Simulation summary

Within r2SCAN, tetragonal Sn2MoNb4Si (I4/mcm, no. 140) is found to have a plasma frequency ωp of 2.90 eV, a root-mean-square Fermi velocity of 2.87 ×10⁵ m/s, a ρ0λ product of 18.8 ×10⁻¹⁶ Ω m², a minimum plasma frequency of 2.60 eV, a maximum plasma frequency of 3.42 eV and a resistivity × MFP along the best axis of 15.2 ×10⁻¹⁶ Ω m².
monoclinic CoNa3F7 (Cm, no. 8) was studied in r2SCAN+U, where its electron effective mass at 18° from the normal to the bc plane equals 8.3 m_0 and its electron effective mass along b equals 40 m_0.
trigonal AlIn5P4Sb2 (P3m1, no. 156) was studied in SevenNet-l3i5 (machine-learned potential), where its G_Hill equals 21.70 GPa, its VRH Young's modulus equals 56.88 GPa, its stiffness matrix element C11 equals 80.47 GPa, its stiffness matrix element C12 equals 33.89 GPa, its stiffness matrix element C13 equals 30.86 GPa and its stiffness matrix element C33 equals 100.3 GPa.
Within r2SCAN+rVV10, Fm-3m YSe(100) on I4/mmm Bi2O2Te(112) is found to have a shortest interfacial contact distance of 2.04 Å.
ZrAl2Ge (I4/mmm) was studied in r2SCAN, where its V/N equals 17.3 Å³ per atom.
Within r2SCAN, cubic Zn4VNb (F-43m, no. 216) is found to have a magnetic moment per atom of 0.12 Bohr magnetons per atom.
Within r2SCAN, tetragonal BeCdSe2 (I-42d, no. 122) is found to have a mean onsite force constant of the cadmium atoms of 92 N/m, a mean onsite force constant of the beryllium atoms of 106 N/m and a mean onsite force constant of the selenium atoms of 139 N/m.
Within SevenNet-0 (machine-learned potential), orthorhombic Ni4PtFe (Cmmm, no. 65) (+4.5% biaxial strain parallel to (100), zero out-of-plane strain) is found to have a strain energy of 55.15 meV/atom and a direction-averaged in-plane stress σip (positive for tension) of 15.58 GPa.